| Crystal | Symmetry | System | Theory | Result | experimental value |
|---|---|---|---|---|---|
| LiBa₂TiN₃ | P4/nmm | - | r2SCAN | formation energy -1.0 eV per atom | - |
| Li2CoF4 | C2/m | - | PBE+U | volume 12 Å³ per atom | - |
| GdAsO₄ | Cmcm | - | PBE | largest atomic moment 6.79 μB; magnetisation 0.00 T; lead of parallel spins over the best other order -1 meV per magnetic atom | - |
| Li₂AlReO₆ | R3 | - | at 0 K, r2SCAN | largest clamped Pockels coefficient r 3.13 pm/V; clamped n³r in the best direction 36.6 pm/V; largest clamped n³r over the permittivity along the field 1.26 pm/V | - |
| wurtzite AlSb | - | (11-20) surface, 10.9 Å film | PBE0@PBE | calculated smallest direct gap 2.510 eV | bulk AlSb (F-43m): smallest direct gap 2.22 eV (300 K) |
| pyrite-type NiAs2 | Pa-3 | - | PBEsol | density of states within about 0.4 eV of the Fermi level 0.278 states/eV per atom; shear modulus (Hill average) 62.66 GPa; Young's modulus (Hill average) 162.6 GPa; elastic constant C11 271.9 GPa; elastic constant C12 64.49 GPa; elastic constant C44 44.17 GPa | - |
| AgAl₃ | Pm-3m | - | PBEsol | Poisson's ratio (Hill average) 0.381; longitudinal speed of sound in a polycrystal 5.068 km/s; transverse speed of sound in a polycrystal 2.221 km/s; elastic Debye temperature 293.8 K | - |
| WOBrCl | C2/m | - | r2SCAN+rVV10, for the best-conducting or the mean polarisation | photon energy at which transitions between bands give an ε2 of 1 for the best-conducting or the mean polarisation 3.05 eV; energy of the lowest plasmon for the best-conducting or the mean polarisation 2.54 eV | - |